DFT results

Fe-Co-Ir compound Fe<sub>3</sub>Co<sub>4</sub>Ir (P4/mmm, no. 123)
functional: r2SCAN
unscreened plasma energy of free electrons: 5.93 eV
lowest plasmon: 15.63 eV
plasmonic quality −ε1/ε2 at 633 nm: 0.14
sunlight absorbed by an opaque piece: 36 %
daylight through a 10 nm film: 22 %
width of hyperbolic range: 0.00 eV

Ti15O14N7 (P-3)
functional: r2SCAN
density: 4.52 g/cm³
energy above competing phases: 82 meV/atom
cohesive energy: 6.66 eV/atom
states at Fermi level: 0.27 per eV per atom

Pd-Cu compound Pd<sub>3</sub>Cu<sub>2</sub> (R-3m, no. 166), using the Ni<sub>3</sub>Cu<sub>2</sub> cell parameters
functional: HSE06
density of states within about 0.2 eV of the Fermi level: 0.544 states/eV per atom

Ca<sub>3</sub>Ga<sub>2</sub>N<sub>4</sub> (calcium gallium nitride) (C2/c, no. 15), (100)-oriented surface, terminated by a half layer of Ca, with CaN beneath
functional: r2SCAN
surface energy: 1.12 J/m²

beta-gallium oxide, temp. 300 K
functional: r2SCAN
median free path (heat carriers): 72 nm
median speed (heat carriers): 3.7 km/s
median lifetime (heat carriers): 18 ps

Br<sub>2</sub>F<sub>4</sub>GeRb<sub>2</sub> (I4/mmm, no. 139)
functional: HSE06
lattice constant a: 7.170 Å
lattice constant c: 9.062 Å
density: 3.417 g/cm³
mean distance to the nearest neighbour: 2.191 Å
mean distance from Rb to its 4 nearest neighbours: 2.882 Å

orthorhombic Pd<sub>3</sub>Te<sub>2</sub>(010)/hexagonal TaSi<sub>2</sub>(10-10) interface
functional: r2SCAN+rVV10
work of separation: 2.93 J/m²
shortest distance across: 2.31 Å
contact potential: 0.90 eV

Bi5SbS9 (Cm)
functional: r2SCAN+D3(BJ)
electron effective mass: 0.23 electron masses